First-principles data

intermetallic Ti2AuAl3 (P6_3/mmc)
functional: DFT (r2SCAN)
plasma frequency: 2.93 eV
Fermi velocity vF (rms): 2.89 ×10⁵ m/s
resistivity–mean free path product (ρλ): 18.9 ×10⁻¹⁶ Ω m²
ωp,min: 2.25 eV
largest principal value of ωp: 3.96 eV
product of bulk resistivity and mean free path (ρ0λ) along the optimal axis: 11.0 ×10⁻¹⁶ Ω m²

Rb2NaZnF6 (Fm-3m)
functional: DFT (r2SCAN)
plasma frequency: 0.71 eV
Fermi velocity vF (rms): 0.62 ×10⁵ m/s
resistivity–mean free path product (ρλ): 72.6 ×10⁻¹⁶ Ω m²
spin polarization of the current: -100 %